| crystal | space group | theory | result |
|---|---|---|---|
| Mg4IrPtAl2 | P-6m2 | r²SCAN | cell volume V (Z = 1) 140.2 Å³ |
| FePd2Al4 | R-3m | PET-OMat-S (machine-learned potential) | cell volume (hexagonal axes) 312.8 Å³; number of atoms in the cell 21 |
| BaZnSi | P6_3/mmc | r²SCAN | unit cell volume (Z = 2) 161.3 Å³ |
| Mg2HgZn5Se8 | P3m1 | PBEsol+D3(BJ) | unit cell volume 381.9 Å³; number of atoms in the cell 16 |
| CsLi3TiS4 | P2_1/m | HSEsol | cell volume V 435.8 Å³; number of atoms in the cell 18 |
| Sc3ZnN | Pm-3m | r²SCAN | cell volume V (5 atoms) 84.43 Å³ |
| Ti4GaO2S | P-6m2 | AM05 | conventional cell volume 96.85 Å³; number of atoms in the cell 8; volume per atom 12.11 Å³ |
| InGa2Se3 | Cmcm | r²SCAN+rVV10 | cell volume V (Z = 8) 1258 Å³; volume per atom 26.20 Å³ |